59Ta₂O₅–22Y₂O₃–19Al₂O₃ glass (mol%) was studied in r2SCAN+rVV10 (remark: a learned potential made the glass), where its average Born effective charge of Al equals 3.09 e, its average Born effective charge of O equals -2.31 e, its average Born effective charge of Ta equals 5.67 e and its average Born effective charge of Y equals 4.06 e.